Computed values

When Bi2MgO6 in P-31m is calculated with HSE06 hybrid DFT, the unit cell volume (Z = 1) is 150.0 Å³.

We ran PET-MAD-S 1.6 (machine-learned potential) on Mg8Au3Sn2 in Cmmm and found that its unit cell volume (26 atoms) is 581.4 Å³.

We ran MACE-MPA-0 (machine-learned potential) on Cu4PtAl5 in P4/mmm and found that its unit cell volume is 135.6 Å³ and its number of formula units Z is 1.

When ordered Sn0.5Si0.5Pb4 in Cm is calculated with PBEsol+D3(BJ), the unit cell volume is 732.8 Å³, the number of atoms in the cell is 20 and the volume per atom is 36.64 Å³.

We ran DFT-LDA on RbAu5 in P6/mmm and found that its unit cell volume is 126.0 Å³ and its number of formula units Z is 1.

We ran r2SCAN+rVV10 on YGaBr in P-3m1 and found that its unit cell volume is 154.3 Å³ and its number of atoms in the cell is 6.

When Sc2SnTe4 in Cmmm is calculated with HSE06 hybrid DFT, the unit cell volume is 414.9 Å³, the number of formula units Z is 2 and the volume per atom is 29.63 Å³.

When Al3P2As in Pmm2 is calculated with DFT (PBEsol), the unit cell volume is 254.6 Å³ and the number of atoms in the cell is 12.

We ran DFT (PBEsol) on cubic RbPbI3 and found that its unit cell volume is 244.4 Å³ and its number of atoms in the cell is 5.

We ran RPBE on 3C-SiC in F-43m and found that its unit cell volume (Z = 4) is 85.09 Å³ and its volume per atom is 10.64 Å³.

When Fe6IrAl in C2/m is calculated with MACE-MPA-0 (machine-learned potential), the unit cell volume is 199.8 Å³, the number of formula units Z is 2 and the volume per atom is 12.49 Å³.

When ZrTe in I41md is calculated with DFT (PBEsol), the unit cell volume is 186.2 Å³ and the number of atoms in the cell is 8.

When Sr2ZnBi2 in Cmc21 is calculated with HSE06 hybrid DFT, the unit cell volume is 683.7 Å³ and the number of formula units Z is 4.

We ran PBE+D3(BJ) on TiSn3S2Se6 in P3m1 and found that its unit cell volume is 285.3 Å³, its number of formula units Z is 1 and its volume per atom is 23.78 Å³.

We ran r2SCAN+D3(BJ) on C8H6N2O2Te4 in P-1 and found that its unit cell volume (22 atoms) is 320.6 Å³.

We ran DFT (PBE) on TaCoNiAl in P4mm and found that its unit cell volume is 52.18 Å³ and its number of formula units Z is 1.